compound; space group; theory; remark; result
rhombohedral Cs2Tl2I3Cl3; R3m, rhombohedral; SevenNet-l3i5 (machine-learned potential); -; "unit cell volume (hexagonal axes) 1296 Å³; number of atoms in the cell 30"
tetragonal silver bismuth disulfide; P4mm, tetragonal; r2SCAN; -; unit cell volume (4 atoms) 93.37 Å³
cubic potassium hexafluorotantalate; Fm-3m, cubic; r2SCAN; -; unit cell volume (Z = 4) 754.0 Å³
trigonal LiAlHO; P-3m1, trigonal; r2SCAN+rVV10; -; "volume of the conventional unit cell 139.5 Å³; number of formula units Z 4"
cubic lithium hydride; Fm-3m, cubic; r2SCAN; -; "volume of the conventional unit cell (8 atoms) 64.24 Å³; volume per atom 8.030 Å³"
Na4Fe3Ge3O12(O3); P-4; r2SCAN+U; -; "unit cell volume 784.0 Å³; number of formula units Z 2; volume per atom 15.68 Å³"
orthorhombic SrZn2O3; Cmc2_1, orthorhombic; r2SCAN; -; unit-cell volume (24 atoms) 339.6 Å³
orthorhombic CuAgGa4As2Te4; C222, orthorhombic; HSE06; -; "cell volume 648.0 Å³; number of formula units Z 2"
cubic titanium; Im-3m, cubic; PET-MAD-S 1.6 (machine-learned potential); -; "unit cell volume 34.64 Å³; number of atoms in the cell 2"
rhombohedral CaHfN2; R-3m, rhombohedral; r2SCAN; -; "cell volume V (hexagonal axes) 155.9 Å³; number of atoms in the cell 12"
cubic BaRuGa3; Pm-3m, cubic; PBEsol; -; "unit-cell volume 110.3 Å³; number of formula units Z 1"
orthorhombic Ba2RhIr; Amm2, orthorhombic; r2SCAN; -; "cell volume V (8 atoms) 245.3 Å³; volume per atom 30.66 Å³"
triclinic HZn2PS5; P-1, triclinic; r2SCAN; -; "unit cell volume (18 atoms) 369.1 Å³; volume per atom 20.51 Å³"
cubic barium chloride; Fm-3m, cubic; PBEsol; -; "volume of the conventional unit cell 380.3 Å³; number of atoms in the cell 12"
InScO3; P63/mmc; LDA; -; "unit-cell volume 124.6 Å³; number of atoms in the cell 10"
rhombohedral Ba2AuO2F; R-3m, rhombohedral; PBEsol; -; "conventional cell volume (hexagonal axes) 393.0 Å³; number of formula units Z 3"
hexagonal AuSn; P6/mmm, hexagonal; r2SCAN; -; "volume of the unit cell 145.6 Å³; number of atoms in the cell 6"
wurtzite cadmium selenide; -; r2SCAN+D3(BJ); -; "unit-cell volume 114.1 Å³; number of atoms in the cell 4"
A-site-ordered perovskite YCu3Mn4O12; Im-3, cubic; r2SCAN+U; -; cell volume V (Z = 2) 382.0 Å³
trigonal Zn2AsPSe6; P31m, trigonal; rev-vdW-DF2; -; "unit cell volume 235.1 Å³; number of formula units Z 1"
orthorhombic CrCo5; Cmmm, orthorhombic; PBEsol; doubtful; volume of the conventional unit cell (12 atoms) 123.3 Å³
cubic ZrMnCoNi; F-43m, cubic; r2SCAN; -; "cell volume V 232.3 Å³; number of formula units Z 4"
monoclinic Ni4CuAgAl6; C2/m, monoclinic; MS1; -; cell volume (Z = 2) 302.7 Å³
orthorhombic Y2Pt3Ga5; Cmc2_1, orthorhombic; r2SCAN; -; unit cell volume (Z = 4) 718.0 Å³
orthorhombic Pd2Cd; Pnma, orthorhombic; r2SCAN; -; conventional cell volume (Z = 4) 195.0 Å³
MgRuSi; Pnma; r2SCAN; -; "cell volume V (12 atoms) 183.7 Å³; volume per atom 15.31 Å³"
tetragonal AuPd2In; P4/mmm, tetragonal; LDA; -; unit cell volume (4 atoms) 62.99 Å³
monoclinic Be4CdSnS6; P2/m, monoclinic; HSE06; doubtful: it relaxed to a cell whose proportions differ from the given one's by over 8%; "unit cell volume 195.1 Å³; number of atoms in the cell 12"
trigonal TiHf2S4Se2; P-3m1, trigonal; r2SCAN+rVV10; -; "unit-cell volume (Z = 1) 200.7 Å³; volume per atom 22.30 Å³"
orthorhombic BaSeBr; Immm, orthorhombic; HSE06; -; "cell volume V 445.8 Å³; number of atoms in the cell 12"
CsNa2As; Fm-3m; PET-OMat-S (machine-learned potential); -; volume of the conventional unit cell (Z = 4) 474.9 Å³
tetragonal K2Li2SeTe; P4mm, tetragonal; PET-OMat-S (machine-learned potential); -; "cell volume V 166.1 Å³; number of formula units Z 1; volume per atom 27.69 Å³"